Compound & Space group & Case & Functional & Result \\
\hline
Ga2AlN3 & Imm2 & +1% biaxial strain in the (001) plane & DFT (r2SCAN) & energy relative to the unstrained cell 1.833 meV/atom; mean in-plane stress, positive in tension 2.742 GPa \\
rhombohedral Ca$_2$AgRuO$_6$ & R3 & at 300 K & DFT (r2SCAN) & frequency below which heat is carried (50%) 57 cm-1; frequency below which heat is carried (90%) 148 cm-1 \\
tetragonal AgIn$_4$AlSe$_8$ & P-42m & - & G₀W₀@r2SCAN (with r2SCAN's spin-orbit coupling added) & computed least direct gap by G0W0 with spin-orbit coupling 1.62 eV; computed excess of the least direct gap over the band gap by G0W0 with spin-orbit coupling 0.07 eV \\
rhombohedral RbZr$_2$Sb$_3$O$_{12}$ & R-3c & - & DD-RSH-CAM with spin-orbit coupling & computed band gap 7.29 eV \\